Simulation summary

crystal	symmetry	theory	result
MgPt₂Zn₃Si₂	P3m1	r2SCAN meta-GGA	unscreened plasma energy of the conduction electrons 4.79 eV; minimum unscreened ħω_p over polarizations 2.61 eV; position of the lowest plasmon resonance 17.49 eV; solar-weighted absorptance of an optically thick sample 48 %; visible light transmission (VLT) through a 10 nm film 25 %; hyperbolic spectral bandwidth Δ(ħω) 0.06 eV
RhPtBi₂	Pm	r2SCAN meta-GGA	unscreened plasma energy of the conduction electrons 5.45 eV; minimum unscreened ħω_p over polarizations 4.76 eV; position of the lowest plasmon resonance 14.52 eV; Q_LSP (−ε′/ε″) at 633 nm 0.30; solar-weighted absorptance of an optically thick sample 33 %; visible light transmission (VLT) through a 10 nm film 17 %
ScGeTe	P4/nmm	r2SCAN meta-GGA	unscreened plasma energy of the conduction electrons 5.45 eV; minimum unscreened ħω_p over polarizations 3.56 eV; position of the lowest plasmon resonance 17.16 eV; solar-weighted absorptance of an optically thick sample 44 %; visible light transmission (VLT) through a 10 nm film 35 %; hyperbolic spectral bandwidth Δ(ħω) 0.00 eV
HfTaZn₄	F4̄3m	r2SCAN meta-GGA	unscreened plasma energy of the conduction electrons 2.87 eV; position of the lowest plasmon resonance 15.45 eV; Q_LSP (−ε′/ε″) at 633 nm 0.04; solar-weighted absorptance of an optically thick sample 44 %; visible light transmission (VLT) through a 10 nm film 29 %; average interband contribution to Im(ε) in the 800–2500 nm range 42